r²SCAN run on α-ThSi2-type calcium disilicide finished: ρλ along the worst axis = 31.2 ×10⁻¹⁶ Ω m²